Computed values

When Mn(Ti) in BaTi4O9 (Pmmn) (4e (0.25, 0.63, 0.25)) is calculated with r²SCAN with HSE06 band edges (remark: further charges may be stable), the unpaired-spin count for q = 0 is 3, the unpaired-spin count for q = -1 is 4 and the unpaired-spin count for q = -2 is 5.

We ran r2SCAN meta-GGA on TbBi2O4I (P4/mmm) and found that its electron Fröhlich coupling constant is 1.23, its binding energy of the electron polaron is 51 meV, its polaron effective mass m*_p (electron) is 0.29 m₀ and its mean LO phonon frequency ω_LO is 41 meV.

We ran r2SCAN meta-GGA on Sc3Mg3PdPt2 (P-62m) and found that its unscreened Drude plasma energy is 3.25 eV, its unscreened plasma energy (minimum over polarisation directions) is 2.65 eV, its position of the lowest plasmon resonance is 10.81 eV, its −ε_1/ε_2 at 633 nm is 0.50, its α_s (opaque sample) is 36 % and its daylight transmission at 10 nm thickness is 31 %.

We ran r²SCAN+U with independent particles and r²SCAN+U's gap, at long wavelengths on Na4CuO3 (Immm) and found that its Δn(ω→0) in the IPA is 0.531 and its independent-particle refractive index in the long-wavelength limit is 2.01.

We ran r2SCAN meta-GGA on La3Cu2Zn4 (C2/m) and found that its ΔH_f is -0.3 eV atom⁻¹.

We ran r²SCAN+rVV10 on MgZnTe2 (Pmn21) (at 300 K) and found that its intragranular κ_lat along the a axis (grain size 100 nm) is 5.1 W/mK, its intragrain lattice thermal conductivity along b for a grain size of 100 nm is 3.9 W/mK and its lattice thermal conductivity along the c axis within a single 100 nm grain is 3.9 W/mK.

We ran the study of adsorption in BEEF-vdW (on RPBE's structures) on Sc5Sb2Te2(100) surface (Cmce) and found that its standard deviation of the oxygen adsorption energy over the BEEF-vdW ensemble is 0.56 eV.

When Ba3Pd2Sb4 (C2/m) is calculated with r²SCAN+rVV10, the stiffness matrix element C46 is 0.5 GPa.

We ran HSE06 hybrid DFT on VMoIrCu (Pmmm) (remark: without LO-TO splitting) and found that its top zone-centre optical mode is 275 1/cm.

We ran r2SCAN meta-GGA on SrPdSn (Pnma) (spin-unpolarized) and found that its G is 23.7 GPa and its Young's modulus is 63.1 GPa.

We ran r2SCAN meta-GGA on Pd5Ga2Ge (Pbam) and found that its average Bader volume of Pd is 16.3 Å^3, its average Bader volume of Ga is 12.2 Å^3 and its average Bader volume of Ge is 12.7 Å^3.

When FeSnF4 (C2/c) is calculated with r²SCAN+U, the shortest Fe–F distance is 1.98 Å and the shortest Sn–F distance is 2.15 Å.